DFT results

With r2SCAN meta-GGA, we obtain for tantalum disulfide (space group P63/mmc, hexagonal) a transparency bandwidth above the lowest plasmon energy of 0.86 eV, a hyperbolic bandwidth of 0.40 eV, a CIELAB chroma C*_ab of 3, a L* of 59, an a* of 1 and a CIE b* of -2.